crystal, space group, case, functional, remark, result
orthorhombic Sr5Ta2O10, Cmc21, -, r²SCANh, -, net spin moment 0.00 μB per atom
orthorhombic In2Te3 (indium(III) telluride), Imm2, at a temperature of 600 K, r²SCAN+rVV10, -, force from third-order IFCs as % of that from second-order IFCs at classical thermal displacements 29; percentage of the inverse lifetime of heat-carrying phonons due to four-phonon collisions 34; wave-like tunneling share of κL in percent 10
glassy SnInZnOx (Sn:In:Zn = 50:25:25), -, -, r²SCAN+rVV10, a learned potential made the glass, harmonic lattice specific heat CV at 500 K 0.453 kJ/(kg K); harmonic lattice specific heat CV at 600 K 0.466 kJ/(kg K)
Y4ZrP5, I4/mmm, -, r2SCAN, -, mean atomic volume 21.9 Å3/atom
amorphous Al0.6Zr0.4O1.7/InAlAs2 interface, -, -, r²SCAN with hybrid band edges, a learned potential made the glass; this method failed its lab check, conduction band discontinuity (insulator minus the semiconductor) 1.869 eV; valence band discontinuity (barrier for holes from the semiconductor into the insulator) 3.407 eV
orthorhombic ordered HgTe0.25S0.75, Pmn21, -, r²SCAN+rVV10, -, ⟨q_Bader⟩(Hg) 0.49 e; ⟨q_Bader⟩(Te) -0.17 e; ⟨q_Bader⟩(S) -0.60 e
monoclinic Zr4CSe5, C2/m, -, r2SCAN, -, "bare intraband plasma frequency ħω_p 2.69 eV; minimum principal-axis bare plasma energy ħω_p,min 1.56 eV; energy of the lowest plasmon mode 0.94 eV; spectral width of the transmission window above the plasmon 0.00 eV; total solar absorptance of an opaque surface 62 %; visible light transmittance of a 10 nm film 32 %"
NaAcTe2, R-3m, -, r²SCAN+rVV10, -, computed bandgap energy 1.94 eV
ZnTiV(PO4)3, Cc, -, r²SCAN+U, -, mean atomic volume 12.1 Å3/atom
orthorhombic Ba5GaRh2O11, Pnma, -, r²SCAN shifted to the HSE06 gap, -, direct absorption edge (α = 10 μm⁻¹) 1.22 eV; ideal solar conversion efficiency of a 0.5 micron thick PV cell without phonon-assisted absorption 28.1 %
orthorhombic SrCuMnGe2, F222, F222 ordering, HSEsol, not the ground state, computed bandgap energy 0.00 eV
rhombohedral GaThTe3, R-3, -, r²SCAN+rVV10, -, B0 23 GPa